Calculated properties

Cd1 Te4 V2 (C2/m, monoclinic) was studied in r²SCAN, where its volume of the conventional unit cell (Z = 2) equals 373.2 Å³.

Co3 Ni1 Si8 (Cmmm, orthorhombic) was studied in GFN1-xTB (tight binding), where its cell volume equals 333.4 Å³ and its number of atoms in the cell equals 24.

Tl3PbBr5 (trithallium lead pentabromide) (P4_1, tetragonal) was studied in r²SCAN+rVV10, where its unit cell volume equals 1158 Å³ and its number of atoms in the cell equals 36.

Within BLYP, Ta2NbC3 (P4/nmm) is found to have a cell volume (Z = 2) of 139.6 Å³.

Within HSE03, Al2 As3 In2 Sb1 (Fmm2, orthorhombic) is found to have a unit cell volume (32 atoms) of 867.0 Å³.

Within r²SCAN, Be1 Cu2 F8 Mg1 (P-1, triclinic) is found to have a volume of the conventional unit cell (12 atoms) of 122.5 Å³.

Within GGA-PBE, Be2B (diberyllium boride) (P-62m, hexagonal) is found to have a conventional cell volume of 64.80 Å³, a number of formula units Z of 3 and a volume per atom of 7.200 Å³.

Bi2 Ga1 In1 O8 (P-1, triclinic) was studied in HSE, where its unit-cell volume equals 150.3 Å³ and its number of formula units Z equals 1.